Computed values

crystal	symmetry	functional	net moment [μB per atom]
GaNaTeO5	P-1	DFT (r2SCAN)	0.00
K4BeAs2	R-3m	r2SCAN+rVV10	0.00
EuPt3B	Fd-3m	DFT (r2SCAN)	1.38
PdNa2P2O7	Imm2	r2SCAN+rVV10	0.00
ordered BaHg0.5Cd0.5Te2	I-42m	hybrid DFT (HSE06)	0.00
barium iron tin oxide Ba2FeSnO6	I4mm	DFT (r2SCAN)	0.40
NbBaO2N	Pmc21	DFT (PBEsol)	0.00
beta-copper monoiodide	P-3m1	HSE06+D3	0.00
lithium scandium titanium oxide LiScTi2O6	R3	DFT (r2SCAN)	0.00
B13C2	R-3m	DFT (PBE)	0.00
GaZnON	P3m1	r2SCAN+rVV10	0.00
bismuth antimonide Bi3Sb	Pmc21	DFT (r2SCAN)	0.00
calcium copper nitride CaCuN	P42/mmc	DFT (PBE)	0.00
(Br2)(Cl2)(ICl3)	P1	HSE06+D3	0.00
KBeNbO4	P63	r2SCANh	0.00
rubidium chromium chloride RbCrCl3	Pm-3m	r2SCAN+rVV10	0.80
CaC2O4F2	Fdd2	DFT (PBE)	0.00
Cd2LiAsI2	I-4m2	r2SCAN+rVV10	0.00
Rb3(NO2)I2	P1	r2SCAN+rVV10	0.00
thallium chromium bromide Tl2CrBr4	P4/mmm	r2SCAN+U+rVV10	0.00
rubidium silver arsenide Rb3Ag3As2	R-3m	DFT (r2SCAN)	0.00
TiGe	Pnma	DFT (r2SCAN)	0.00
Sc4CI5	C2/m	r2SCAN+rVV10	0.00
CaPdIn2	Cmcm	DFT (r2SCAN)	0.00
Li2CrMn3As3	C2/m	DFT (r2SCAN)	0.00
NaPd3Tl6	P6/mmm	DFT (r2SCAN)	0.00
OsAlB	Cmcm	DFT (r2SCAN)	0.00
BaAg2As4	I4/mmm	r2SCAN+rVV10	0.00
ThCu2Sn2	P4/nmm	DFT (r2SCAN)	0.00
BaLaTe2	R-3m	DFT (PBE)	0.00
actinium iron aluminum oxide Ac2FeAlO6	P4/mbm	r2SCAN+U	0.00
Y3Pa2Ir3 intermetallic	P63/mcm	DFT (r2SCAN)	0.00